Computed values

| crystal | space group | functional | result |
|---|---|---|---|
| MgPd2Zr | Fm-3m | DFT (PBEsol) | conventional cell volume (Z = 4) 271.4 Å³ |
| AsBi2SbSc4 | P2/m | PET-MAD-S 1.6 (machine-learned potential) | conventional cell volume (8 atoms) 199.9 Å³; volume per atom 24.99 Å³ |
| Al3As4Ga | P-4m2 | DFT (PBEsol) | conventional cell volume 182.4 Å³; number of formula units Z 1; volume per atom 22.80 Å³ |
| AgLa | Pm-3m | r2SCAN meta-GGA | conventional cell volume (2 atoms) 55.65 Å³; volume per atom 27.83 Å³ |
| HfZrO4 | Pc | DFT (PBEsol) | conventional cell volume (12 atoms) 133.4 Å³ |
| MoNb2Rh | Fm-3m | AM05 | conventional cell volume 254.6 Å³; number of atoms in the cell 16 |
| Ge11Si2Sn | R3m | MACE-MPA-0 (machine-learned potential) | conventional cell volume (hexagonal axes) 993.9 Å³; number of atoms in the cell 42 |
| K5Ti2S6 | C2/c | r2SCAN+rVV10 | conventional cell volume (52 atoms) 1564 Å³ |
| CdMg3S2Se2 | P3m1 | DFT (PBE) | conventional cell volume 204.9 Å³; number of formula units Z 1; volume per atom 25.62 Å³ |
| NaLuSe2 | P-3m1 | r2SCAN+rVV10 | conventional cell volume (Z = 1) 97.76 Å³ |
| Ga2O3Si | P2_1 | r2SCAN meta-GGA | conventional cell volume 863.4 Å³; number of atoms in the cell 60; volume per atom 14.39 Å³ |
| KTlInF7 | Amm2 | HSE06 hybrid DFT | conventional cell volume 319.3 Å³; number of formula units Z 2 |